{"formula": "hexagonal Pt2BiSn", "sg": "#187", "xc": "PBE", "volume of the conventional unit cell (4 atoms) [Å³]": 89.12}
{"formula": "monoclinic PbSn4ZnSe6", "sg": "#10", "xc": "r2SCAN", "volume of the conventional unit cell (12 atoms) [Å³]": 320.2}
{"formula": "hexagonal NaTlSe2", "sg": "#187", "xc": "MACE-MPA-0 (machine-learned potential)", "volume of the conventional unit cell (4 atoms) [Å³]": 123.2, "volume per atom [Å³]": 30.79}
{"formula": "cubic CCTO (CaCu3Ti4O12)", "sg": "#204", "xc": "PBEsol", "unit-cell volume [Å³]": 400.4, "number of formula units Z": 2}
{"formula": "Hf2N2O", "sg": "C2/c", "xc": "r2SCAN", "volume of the unit cell [Å³]": 247.4, "number of atoms in the cell": 20}
{"formula": "tetragonal Ca3BN3", "sg": "#123", "xc": "r2SCAN", "unit cell volume [Å³]": 102.1, "number of atoms in the cell": 7, "volume per atom [Å³]": 14.58}
{"formula": "Cs3VSe4", "sg": "I-43m", "xc": "PBE", "conventional cell volume (16 atoms) [Å³]": 660.2}
{"formula": "orthorhombic LiAuTe", "sg": "#63", "xc": "HSE06", "conventional cell volume (12 atoms) [Å³]": 333.5}
{"formula": "trigonal In5AlP6", "sg": "#156", "xc": "r2SCAN+SOC", "volume of the unit cell (Z = 1) [Å³]": 297.9, "volume per atom [Å³]": 24.82}
{"formula": "tetragonal Cs2PbSnCl6", "sg": "#123", "xc": "PBEsol", "volume of the unit cell [Å³]": 346.5, "number of formula units Z": 1, "volume per atom [Å³]": 34.65}
{"formula": "hexagonal TiBeB", "sg": "#194", "xc": "r2SCAN", "unit cell volume [Å³]": 116.0, "number of atoms in the cell": 12}
{"formula": "tetragonal ordered Mg0.25Hg0.75Se", "sg": "#121", "xc": "r2SCAN+rVV10", "cell volume V [Å³]": 451.2, "number of atoms in the cell": 16}
{"formula": "monoclinic Ag2CdSnSeS3", "sg": "#8", "xc": "r2SCAN+rVV10", "cell volume [Å³]": 398.9, "number of formula units Z": 2}
{"formula": "Li2MgCdP2", "sg": "P-4m2", "xc": "LAK", "unit-cell volume (6 atoms) [Å³]": 112.7, "volume per atom [Å³]": 18.78}
{"formula": "half-Heusler LaAuPb", "xc": "r2SCANh", "unit cell volume [Å³]": 348.0, "number of atoms in the cell": 12, "volume per atom [Å³]": 29.00}
{"formula": "Sc4PSb3", "sg": "Cmmm", "xc": "MACE-MPA-0 (machine-learned potential)", "unit cell volume (16 atoms) [Å³]": 380.7, "volume per atom [Å³]": 23.80}
{"formula": "orthorhombic lithium sulphate (Li2SO4)", "sg": "#63", "xc": "r2SCAN", "unit cell volume [Å³]": 271.6, "number of formula units Z": 4, "volume per atom [Å³]": 9.700}
{"formula": "rhombohedral AcScO3", "sg": "#167", "xc": "r2SCANh", "volume of the unit cell (hexagonal axes, 30 atoms) [Å³]": 413.7}
{"formula": "monoclinic Mg3Ag2Ga9", "sg": "#12", "xc": "PBEsol", "unit cell volume (28 atoms) [Å³]": 500.7, "volume per atom [Å³]": 17.88}
{"formula": "tetragonal NaMnAs", "sg": "#129", "xc": "r2SCAN", "unit cell volume (Z = 2) [Å³]": 123.1}
{"formula": "tetragonal MgHg4In2Te8", "sg": "#119", "xc": "r2SCAN+rVV10", "volume of the unit cell (Z = 2) [Å³]": 1037}
{"formula": "tetragonal MgVCo2", "sg": "#123", "xc": "r2SCAN", "unit cell volume (4 atoms) [Å³]": 51.70, "volume per atom [Å³]": 12.93}
{"formula": "WGe", "sg": "P-6m2", "xc": "PET-OMat-S (machine-learned potential)", "unit-cell volume [Å³]": 31.86, "number of atoms in the cell": 2, "volume per atom [Å³]": 15.93}
{"formula": "hexagonal Ba4Ge3S9Cl2", "sg": "#173", "xc": "HSEsol", "unit cell volume [Å³]": 991.1, "number of atoms in the cell": 36}